Task: estimate the r2SCAN result for γ-Na2BeF4.
Answer: mass per unit volume 2.53 g/cm^3, E_compound − E_competing phases -30 meV per atom and cohesive energy 4.60 eV per atom
As measured, Na2BeF4 (Pnma) has a density of 2.47 g/cm³.